First-principles data

Formula & Space group & System & Method & V/N [Å3/atom] \\
\hline
K3Tl2O4 & C2/c & - & r2SCAN meta-GGA & 21.0 \\
Ca2MgAg4Al3 & P-4m2 & - & MACE-MPA-0 (machine-learned potential) & 21.7 \\
V3Mo3Ge2 & R32 & - & HSE06 hybrid DFT & 13.9 \\
CdPbTe2 & P4/mmm & - & PET-OMAD-S (machine-learned potential) & 30.3 \\
SrCo2(PO4)2 & P-1 & - & r2SCAN+U & 13.6 \\
Ba4GaSb3O12 & R-3m & - & r2SCAN+rVV10 & 14.1 \\
Y2CN2O2 & P6_3/mmc & +0.75% uniaxial strain along [0001] & r2SCAN meta-GGA & 14.0 \\
In3GaSe2S2 & R3m & - & HSE06+D3(BJ) & 25.5 \\
Rh2Si & Fm-3m & - & r2SCAN meta-GGA & 14.4 \\
Zr3SiO8 & I-42m & - & r2SCAN+rVV10 & 10.7 \\
Cs2LiScAs2 & Ibam & - & r2SCAN+rVV10 & 30.8 \\
SrZn2Al3 & P6/mmm & - & r2SCAN meta-GGA & 19.6 \\